Computed values

At the r2SCAN with HSE06 band edges level, Al replacing Ge in Ga$_{2}$GeO$_{5}$ [Cmcm, no. 63] (growth conditions giving the lowest defect formation energy) (remark: further charges may be stable) shows a defect formation energy at the valence band maximum (q = +1) of 0.34 eV and a defect formation energy at the valence band maximum (q = -1) of 2.82 eV.
According to r2SCAN+rVV10 with HSE06 band edges, the Si vacancy in CdAg$_{2}$SiTe$_{4}$ [I$\bar{4}$2m, no. 121] (growth conditions giving the lowest defect formation energy) has a defect formation energy at the valence band maximum (q = +2) of 1.63 eV, a defect formation energy at the valence band maximum (q = +1) of 2.07 eV and a defect formation energy at the valence band maximum (q = -3) of 4.39 eV.
According to r2SCAN with HSE06 band edges, Li replacing Zn in Zn$_{3}$YN$_{3}$ [P6$_{3}$/mmc, no. 194] (site 4f, (x, y, z) = (1/3, 2/3, 0.63), μ$_{i}$ set by the compound's decomposition phases) has a defect formation energy at the valence band maximum (q = 0) of 1.21 eV and a defect formation energy at the valence band maximum (q = -1) of 1.24 eV.
At the r2SCAN with HSE06 band edges level, the point defect Mg_Dy in Dy3CuGeSe7 [#173] (in the growth that favours it most) (remark: further charges may be stable) shows a defect formation energy at the valence band maximum (q = 0) of 1.33 eV and a defect formation energy at the valence band maximum (q = -1) of 1.76 eV.